First-principles data

We ran SevenNet-0+D3(BJ) (machine-learned potential) on xenon(II) chloride (XeCl2) (I4/mmm) (remark: doubtful: it relaxed to a cell whose proportions differ from the given one's by over 8%) and found that its unit cell volume (Z = 2) is 252.1 Å³.

When ScTaGaAl (Pmm2) is calculated with GGA-PBEsol, the cell volume (Z = 1) is 68.30 Å³.

When Cs2PtC2 (P-3m1) is calculated with MS2, the volume of the unit cell is 145.7 Å³, the number of formula units Z is 1 and the volume per atom is 29.15 Å³.

We ran GGA-PBE on CdPbSeTe (P3m1) and found that its unit-cell volume is 154.9 Å³ and its number of formula units Z is 1.